Simulation summary

GaRhSr (space group P4/nmm, no. 129) by HISS -> cell volume (Z = 2) 145.6 Å³
SnIn₂I₄ (space group Pbam, no. 55) by r2SCAN+rVV10 -> unit cell volume 572.7 Å³, number of atoms in the cell 14
TlSnBr3 (space group R3c) by PET-OMat-S (machine-learned potential) -> unit cell volume (hexagonal axes) 1195 Å³, number of formula units Z 6
AlGaBAs₃ (space group Pm, no. 6) by HSE06 -> unit cell volume 233.6 Å³, number of atoms in the cell 12
Li14Cu12Te13 (space group R3) by r2SCAN+rVV10 -> unit cell volume (hexagonal axes) 2190 Å³, number of atoms in the cell 117
GeYSbS4 (space group I-4m2) by PBE -> conventional cell volume 328.8 Å³, number of formula units Z 2
GaRuMg₂ (space group P6₃/mmc, no. 194) by r2SCAN -> volume of the unit cell (8 atoms) 139.9 Å³
LaCaAuAg (space group F-43m) by HISS -> cell volume (Z = 4) 423.1 Å³, volume per atom 26.44 Å³
AlRu₄TiHf₂ (space group Pmmm, no. 47) by r2SCAN -> unit cell volume 123.1 Å³, number of formula units Z 1
Be₆₃La₄Si₄ (space group P6̄, no. 174) by r2SCAN -> unit-cell volume 717.8 Å³, number of formula units Z 1, volume per atom 10.11 Å³
IrTi₅ (space group P4/mmm, no. 123) by HSE06 -> unit-cell volume 98.10 Å³, number of atoms in the cell 6
cesium dichloroiodide (space group R3̄m, no. 166) by SevenNet-0 (machine-learned potential) (remark: doubtful: it relaxed to a cell whose proportions differ from the given one's by over 8%) -> unit cell volume (hexagonal axes, Z = 3) 464.0 Å³, volume per atom 38.67 Å³